DFT results

1. Sr2SiS4 (P21/m): r2SCAN (remark: has imaginary modes) electronic permittivity 4.37, refractive index 2.09, birefringence 0.013, reflectance below the gap 0.125, electronic polarisability 21.8 Å³ per formula unit, highest polar longitudinal frequency 573 cm-1
2. rhombohedral Ca2YBiO6 (R3): HSE06 electronic permittivity 3.87, refractive index 1.97, birefringence 0.027, reflectance below the gap 0.106, electronic polarisability 16.6 Å³ per formula unit
3. orthorhombic Hg2BeTe3 (Cmc21): HSE06 electronic permittivity 9.30, refractive index 3.05, birefringence 0.052, reflectance below the gap 0.256, electronic polarisability 31.4 Å³ per formula unit
4. triclinic SrZnSn(PO4)2 (P-1): HSE06 electronic permittivity 2.98, refractive index 1.73, birefringence 0.063, reflectance below the gap 0.071, electronic polarisability 17.7 Å³ per formula unit
5. anti-Ruddlesden-Popper Sr4Sb2O (I4/mmm): HSE06 electronic permittivity 7.03, refractive index 2.65, birefringence 0.088, reflectance below the gap 0.204, electronic polarisability 33.7 Å³ per formula unit
6. Ba4Cu2O7 (P21/c): HSE06 electronic permittivity 5.00, refractive index 2.24, birefringence 0.075, reflectance below the gap 0.146, electronic polarisability 28.5 Å³ per formula unit
7. tetragonal SnF4 (I4/mmm): r2SCAN and r2SCAN+rVV10 electronic permittivity 2.37, ionic permittivity 6.04, refractive index 1.54, birefringence 0.007, reflectance below the gap 0.045, electronic polarisability 4.74 Å³ per formula unit
8. Sn3O4 (P42/mbc): HSE06 electronic permittivity 4.92, refractive index 2.22, birefringence 0.041, reflectance below the gap 0.143, electronic polarisability 15.8 Å³ per formula unit
9. tetragonal Sr4SnTe5 (I4/mmm): r2SCAN and r2SCAN+rVV10 (remark: has imaginary modes) electronic permittivity 9.21, refractive index 3.03, birefringence 0.656, reflectance below the gap 0.254, electronic polarisability 63.1 Å³ per formula unit, highest polar longitudinal frequency 164 cm-1
10. monoclinic K3La(AsO4)2 (P21): r2SCAN electronic permittivity 2.89, ionic permittivity 7.83, refractive index 1.70, birefringence 0.050, reflectance below the gap 0.067, electronic polarisability 20.5 Å³ per formula unit
11. tetragonal MgRu2O6 (P42/mnm): HSE06 electronic permittivity 9.61, refractive index 3.10, birefringence 0.361, reflectance below the gap 0.262, electronic polarisability 16.9 Å³ per formula unit
12. MgZn3W4O16 (P2): HSE06 electronic permittivity 4.37, refractive index 2.09, birefringence 0.138, reflectance below the gap 0.125, electronic polarisability 33.2 Å³ per formula unit
13. PrP3O9·3H2O (P-6): r2SCAN electronic permittivity 2.52, ionic permittivity 3.63, refractive index 1.59, birefringence 0.050, reflectance below the gap 0.052, electronic polarisability 19.0 Å³ per formula unit
14. rhombohedral SrSeF6 (R-3m): r2SCAN (remark: has imaginary modes) electronic permittivity 2.74, refractive index 1.65, birefringence 0.075, reflectance below the gap 0.061, electronic polarisability 9.44 Å³ per formula unit, highest polar longitudinal frequency 542 cm-1
15. rhombohedral Sr3Cr(BO3)3 (R-3): HSE06 electronic permittivity 3.17, refractive index 1.78, birefringence 0.049, reflectance below the gap 0.079, electronic polarisability 18.7 Å³ per formula unit
16. monoclinic SbS2 (C2/m): r2SCAN and r2SCAN+rVV10 electronic permittivity 10.7, refractive index 3.27, birefringence 0.936, reflectance below the gap 0.282, electronic polarisability 13.1 Å³ per formula unit, highest polar longitudinal frequency 344 cm-1
17. monoclinic RbBe2P3O10 (C2/c): HSE06 electronic permittivity 2.26, refractive index 1.50, birefringence 0.019, reflectance below the gap 0.041, electronic polarisability 15.0 Å³ per formula unit
18. cubic Ca2NH (Fd-3m): r2SCAN electronic permittivity 4.83, ionic permittivity 10.8, refractive index 2.20, birefringence 0.000, reflectance below the gap 0.140, electronic polarisability 8.53 Å³ per formula unit
19. monoclinic Rb2Hg2PdBr8 (C2/m): r2SCAN and r2SCAN+rVV10 electronic permittivity 3.95, ionic permittivity 5.18, refractive index 1.99, birefringence 0.251, reflectance below the gap 0.109, electronic polarisability 47.9 Å³ per formula unit
20. ZnSiO3 (Pbca): HSE06 electronic permittivity 2.94, refractive index 1.72, birefringence 0.034, reflectance below the gap 0.069, electronic polarisability 5.20 Å³ per formula unit [observed: ZnSiO3 (amorphous): refractive index = 1.65 (at 589 nm)]
21. monoclinic NaSbF4 (P21/c): HSE06 electronic permittivity 2.40, refractive index 1.55, birefringence 0.080, reflectance below the gap 0.046, electronic polarisability 6.67 Å³ per formula unit
22. Nb2Rh2InSb (I-42d): r2SCAN electronic permittivity 22.6, ionic permittivity 9.92, refractive index 4.76, birefringence 0.058, reflectance below the gap 0.426, electronic polarisability 24.6 Å³ per formula unit
23. Cs3Sb2Br9 (P-3m1): HSE06 electronic permittivity 4.17, refractive index 2.04, birefringence 0.013, reflectance below the gap 0.117, electronic polarisability 62.9 Å³ per formula unit
24. monoclinic SrHfSi2O7 (C2): HSE06 electronic permittivity 3.01, refractive index 1.74, birefringence 0.043, reflectance below the gap 0.072, electronic polarisability 13.5 Å³ per formula unit